* Na5FeF8 (Cmmm): r²SCAN+U shifted to the HSE06 gap index of refraction for a-polarized light (589 nm) 1.36, refractive index along the b axis at 589 nm 1.35, refractive index nc at 589 nm 1.37
* SrGaO(BO3) (Pbam): r²SCAN shifted to the HSE06 gap index of refraction for a-polarized light (589 nm) 1.61, refractive index along the b axis at 589 nm 1.62, refractive index nc at 589 nm 1.65
* Cs2TlGa3F12 (R-3m): r²SCAN shifted to the HSE06 gap refractive index for 589 nm light polarised normal to the c axis 1.55, refractive index nc at 589 nm 1.56
* UH12C8O6 (P-1): r²SCAN+rVV10 shifted to the HSE06 gap principal index of refraction at λ = 589 nm with vibration direction 55° from c 1.69, principal index of refraction at λ = 589 nm with vibration direction 49° from c 1.72, refractive index at 589 nm in a direction 34° from the a axis 1.75